Fd-3m Si(111) on Pnma SrCaGe(100) was studied in r2SCAN+rVV10 with HSE06 band edges, where its barrier height for electrons going from SrCaGe to Si equals 0.08 eV.

Within r2SCAN+rVV10 with HSE06 band edges, cubic Ca₃BiN(110) grown on hexagonal LiNbO₂(0001) is found to have a barrier height for electrons going from LiNbO₂ to Ca₃BiN of -0.747 eV.